| crystal | space group | method | remark | net magnetic moment [μB per formula unit] |
|---|---|---|---|---|
| Ti6O11 | Pm | r2SCAN+U | - | 0.93 |
| In4HgTe3 | C2/m | DFT-r2SCAN | - | 0.00 |
| Be3Au4 | I4/mmm | DFT-r2SCAN | - | 0.00 |
| IrPtRu2Ni4Si4 | I4mm | DFT-PBEsol | - | 0.33 |
| Ru2CuOI6 | C2/m | r2SCAN+rVV10 | - | 0.16 |
| PdFe3 | P4/mbm | DFT-r2SCAN | - | 9.1 |
| Yb2Ti2O7 (ytterbium titanate) | Fd-3m | BLYP | - | 2.00 |
| Pt4Ni5 | I4/mmm | DFT-r2SCAN | - | 5.69 |
| Ni6FeIr | P-3m1 | DFT-r2SCAN | another spin order may be lower | 8.60 |
| PtI4 | Cmmm | rev-vdW-DF2 | - | 0.00 |
| Heusler AlCo2Zr | - | HSE12s | other calculations of this phase find no net moment | 2.94 |
| Th2C2Te | C2/c | DFT-r2SCAN | - | 0.00 |
| Ti2O5C2N2 | C2/m | r2SCAN+rVV10 | - | 0.00 |
| PtGdPO | P4/nmm | mBEEF | another spin order may be lower | 6.98 |
| PtCrF6 | P-31c | DFT-HSE06 | another spin order may be lower | 2.0 |
| NiSc2As | Amm2 | DFT-r2SCAN | - | 0.00 |
| CoW2Si | F-43m | WC | another spin order may be lower | 0.88 |
| full-Heusler SnHfCo2 | - | DFT-r2SCAN | - | 2.0 |
| Fe2MgB2 | I4/mmm | DFT (LDA) | not the ground state | 1.99 |
| NiRu2FeLa2 | C2/m | DFT-PBEsol | another spin order may be lower | 2.39 |
| In5O5(OH)Cl4 | Cmc21 | optB86b-vdW | - | 0.00 |
| Ir3MgEr2 | P4/mmm | DFT-r2SCAN | 4f moments left out | 0.00 |
| ZrK2I6 | R-3 | HSE06+D3 | - | 0.00 |
| Fe11Si5 | Pm-3m | DFT-r2SCAN | the magnetic order is undecided | 15.88 |